Al2 S1 Si1 in I4̄2d, no. 122 (temp. 300 K) was studied in r2SCAN, where its cubic force at classical thermal amplitudes (% of harmonic) equals 17, its percentage of the inverse lifetime of heat-carrying phonons due to four-phonon collisions equals 8 and its coherence contribution to lattice thermal conductivity in percent equals 1.
Within r²SCAN+rVV10, ZrTe5 in Cmcm (at 600 K) is found to have a cubic force at classical thermal amplitudes (% of harmonic) of 27, a percentage of the inverse lifetime of heat-carrying phonons due to four-phonon collisions of 20 and a coherence contribution to lattice thermal conductivity in percent of 9.
Within r²SCAN+rVV10, orthorhombic PdS2 in Pbca (at 300 K) is found to have a cubic force at classical thermal amplitudes (% of harmonic) of 15, a percentage of the inverse lifetime of heat-carrying phonons due to four-phonon collisions of 9 and a coherence contribution to lattice thermal conductivity in percent of 0.00.
Within r²SCAN+rVV10, Cs2Mn3Te4 in Ibam (at 300 K) is found to have a cubic force at classical thermal amplitudes (% of harmonic) of 25, a percentage of the inverse lifetime of heat-carrying phonons due to four-phonon collisions of 14 and a coherence contribution to lattice thermal conductivity in percent of 10.
Ba1 S4 Tb2 in Pnma, no. 62 (temp. 300 K) was studied in r²SCAN+rVV10, where its cubic force at classical thermal amplitudes (% of harmonic) equals 18, its percentage of the inverse lifetime of heat-carrying phonons due to four-phonon collisions equals 4 and its coherence contribution to lattice thermal conductivity in percent equals 5.
Co2 Fe1 Ge1 O6 in R3, no. 146 (temp. 300 K) was studied in r²SCAN+U, where its cubic force at classical thermal amplitudes (% of harmonic) equals 14, its percentage of the inverse lifetime of heat-carrying phonons due to four-phonon collisions equals 3 and its coherence contribution to lattice thermal conductivity in percent equals 2.
L10 FePd (temp. 600 K) was studied in r2SCAN, where its cubic force at classical thermal amplitudes (% of harmonic) equals 23, its percentage of the inverse lifetime of heat-carrying phonons due to four-phonon collisions equals 14 and its coherence contribution to lattice thermal conductivity in percent equals 4.
Within r2SCAN, Al2 As3 Ga1 in Cc, no. 9 (temp. 300 K) is found to have a cubic force at classical thermal amplitudes (% of harmonic) of 16 and a percentage of the inverse lifetime of heat-carrying phonons due to four-phonon collisions of 9.
Within r2SCAN, Ge3 Sc5 in P6₃/mcm, no. 193 (temp. 300 K) is found to have a cubic force at classical thermal amplitudes (% of harmonic) of 15, a percentage of the inverse lifetime of heat-carrying phonons due to four-phonon collisions of 8 and a coherence contribution to lattice thermal conductivity in percent of 4.
Within r2SCAN, Ga1 In1 O4 Zn1 in Cmcm, no. 63 (temp. 600 K) is found to have a cubic force at classical thermal amplitudes (% of harmonic) of 25, a percentage of the inverse lifetime of heat-carrying phonons due to four-phonon collisions of 15 and a coherence contribution to lattice thermal conductivity in percent of 7.
Within r²SCAN+U, Cr1 Ni2 O24 P6 Ti3 in R3, no. 146 (temp. 600 K) is found to have a cubic force at classical thermal amplitudes (% of harmonic) of 19, a percentage of the inverse lifetime of heat-carrying phonons due to four-phonon collisions of 19 and a coherence contribution to lattice thermal conductivity in percent of 45.
Nd3MnAlS7 in P63 (at 600 K) was studied in r2SCAN, where its cubic force at classical thermal amplitudes (% of harmonic) equals 25, its percentage of the inverse lifetime of heat-carrying phonons due to four-phonon collisions equals 8 and its coherence contribution to lattice thermal conductivity in percent equals 27.
Ca1 F8 Mg2 Zn1 in Cmmm, no. 65 (temp. 600 K) was studied in r2SCAN, where its cubic force at classical thermal amplitudes (% of harmonic) equals 29, its percentage of the inverse lifetime of heat-carrying phonons due to four-phonon collisions equals 23 and its coherence contribution to lattice thermal conductivity in percent equals 27.
Al2 Ba1 S4 in Cccm, no. 66 (temp. 300 K) was studied in r²SCAN+rVV10, where its cubic force at classical thermal amplitudes (% of harmonic) equals 17, its percentage of the inverse lifetime of heat-carrying phonons due to four-phonon collisions equals 7 and its coherence contribution to lattice thermal conductivity in percent equals 3.
Ru3 Sn2 Ta2 in R3m, no. 160 (temp. 600 K) was studied in r2SCAN, where its cubic force at classical thermal amplitudes (% of harmonic) equals 17, its percentage of the inverse lifetime of heat-carrying phonons due to four-phonon collisions equals 5 and its coherence contribution to lattice thermal conductivity in percent equals 4.
Within r²SCAN+rVV10, Ag1 As1 In2 Te2 in I4̄m2, no. 119 (temp. 300 K) is found to have a cubic force at classical thermal amplitudes (% of harmonic) of 22, a percentage of the inverse lifetime of heat-carrying phonons due to four-phonon collisions of 29 and a coherence contribution to lattice thermal conductivity in percent of 4.